| Compound | Symmetry | Functional | Result |
|---|---|---|---|
| ScNaSi2O6 pyroxene | - | r2SCAN | one-dimensional r.m.s. amplitude of vibration of sodium atoms at 0 K 0.068 Å; one-dimensional r.m.s. amplitude of vibration of scandium atoms at 0 K 0.040 Å; one-dimensional r.m.s. amplitude of vibration of silicon atoms at 0 K 0.040 Å; one-dimensional r.m.s. amplitude of vibration of oxygen atoms at 0 K 0.056 Å |
| Ge5F12 | P21/c, #14 | r2SCAN+rVV10 | one-dimensional r.m.s. amplitude of vibration of germanium atoms at 0 K 0.049 Å; one-dimensional r.m.s. amplitude of vibration of fluorine atoms at 0 K 0.071 Å |
| SrLi4N2 | I41/amd, #141 | r2SCAN | one-dimensional r.m.s. amplitude of vibration of lithium atoms at 0 K 0.084 Å; one-dimensional r.m.s. amplitude of vibration of strontium atoms at 0 K 0.042 Å; one-dimensional r.m.s. amplitude of vibration of nitrogen atoms at 0 K 0.063 Å |
| orthorhombic OsF6 | - | r2SCAN+rVV10 | one-dimensional r.m.s. amplitude of vibration of osmium atoms at 0 K 0.038 Å; one-dimensional r.m.s. amplitude of vibration of fluorine atoms at 0 K 0.073 Å |
| SiSeS | Ima2 | r2SCAN+rVV10 | one-dimensional r.m.s. amplitude of vibration of silicon atoms at 0 K 0.055 Å; one-dimensional r.m.s. amplitude of vibration of selenium atoms at 0 K 0.053 Å; one-dimensional r.m.s. amplitude of vibration of sulfur atoms at 0 K 0.063 Å |
| Cu5Si | Cmmm | r2SCAN | one-dimensional r.m.s. amplitude of vibration of copper atoms at 0 K 0.043 Å; one-dimensional r.m.s. amplitude of vibration of silicon atoms at 0 K 0.051 Å |
| kesterite ZnCu2GeS4 | I-4, #82 | r2SCAN | one-dimensional r.m.s. amplitude of vibration of copper atoms at 0 K 0.052 Å; one-dimensional r.m.s. amplitude of vibration of zinc atoms at 0 K 0.048 Å; one-dimensional r.m.s. amplitude of vibration of germanium atoms at 0 K 0.040 Å; one-dimensional r.m.s. amplitude of vibration of sulfur atoms at 0 K 0.049 Å |
| Mg2CuO3 | C2/m, #12 | r2SCAN | one-dimensional r.m.s. amplitude of vibration of copper atoms at 0 K 0.039 Å; one-dimensional r.m.s. amplitude of vibration of magnesium atoms at 0 K 0.048 Å; one-dimensional r.m.s. amplitude of vibration of oxygen atoms at 0 K 0.053 Å |